{"compound": "Y₂MoN₃", "space_group": "Pnma", "method": "r2SCAN", "enthalpy of formation [eV/atom]": -1.4}
{"compound": "C₂₈H₂₂N₂O₁₈Sm₂", "space_group": "P1̄", "method": "r2SCAN+rVV10 shifted to the HSE06 gap", "static index of refraction (electronic only)": 1.81, "electronic contribution to the dielectric constant": 3.27, "n(589 nm)": 1.86, "zero-frequency electronic birefringence Δn(0)": 0.332, "birefringence Δn at 589 nm": 0.402, "Abbe number": 18}
{"compound": "Zn4Ga3Al4", "space_group": "Amm2", "method": "r2SCAN", "compression modulus [GPa]": 76}
{"compound": "HgZnTe₂", "space_group": "Pmn2₁", "system": "holes", "method": "HSE06 + spin-orbit coupling", "highest power factor normalised by the relaxation time at room temperature with a Seebeck coefficient of magnitude no less than 100 microvolts per K [×10¹⁰ W/(m K² s)]": 4.9}
{"compound": "La₂AgAlS₅", "space_group": "Cmc2₁", "method": "r2SCAN", "electron DOS mass mde [m₀]": 1.8, "effective density of states in the conduction band at room temperature [cm^-3]": 6.1e+19, "energy distance from the lowest conduction band to the next [eV]": 0.19, "hole mass [m₀]": 2.0, "hole density-of-states effective mass [m₀]": 3.5, "effective valence band density of states (300 K) [cm^-3]": 1.6e+20}
{"compound": "HfTiPd2Ni2Al2", "space_group": "Pmn21", "system": "-2% biaxial strain in the (001) plane", "method": "PET-MAD-S 1.6 (machine-learned potential)", "volume per atom [A^3/atom]": 14}
{"compound": "TiNiAl₆", "space_group": "C2/m", "system": "at 5 GPa", "method": "MACE-MPA-0 (machine-learned potential)", "remark": "doubtful: it relaxed to a cell whose proportions differ from the given one's by over 8%", "volume per atom [A^3/atom]": 14}
{"compound": "Gd₂Ge₂O₇ (gadolinium pyrogermanate)", "space_group": "P1", "method": "r2SCAN", "per-atom electron population of the occupied Gd(5d) states": 1.1, "Gd 5d-band center vs. VBM (occupied states) [eV]": -2.74, "per-atom electron population of the occupied Gd(4f) states": 7.1, "Gd 4f-band center vs. VBM (occupied states) [eV]": -2.35, "per-atom electron population of the occupied Ge(4s) states": 0.5, "Ge 4s-band center vs. VBM (occupied states) [eV]": -6.88}